Calculated properties

r2SCAN predicts that tetragonal ZnBeGe$_2$N$_4$ (I$\bar{4}$, no. 82) has a computed bandgap energy of 2.91 eV.
HSE06 gives Ca(N3)2·2H2O (P21/c) a computed bandgap energy of 5.62 eV.
r2SCAN predicts that PdGa (P213) has a computed bandgap energy of 0.00 eV.
rVV10 predicts that half-Heusler HfPdSn (F-43m) has a computed bandgap energy of 0.38 eV.
r2SCAN gives orthorhombic BaCu(SeO$_3$)$_2$ (Pmn2$_1$, no. 31) a computed bandgap energy of 1.35 eV.
SCAN+rVV10 gives trigonal SnSiO$_4$ (P312, no. 149) (under biaxial strain of +3% in the (0001) plane, other dimensions fixed) a computed bandgap energy of 2.52 eV.
HSE06 gives orthorhombic BaCaV$_2$O$_7$ (Pnma, no. 62) a computed bandgap energy of 4.85 eV.
HSEsol gives trigonal SrCd$_2$Sb$_2$ (P$\bar{3}$m1, no. 164) a computed bandgap energy of 0.60 eV.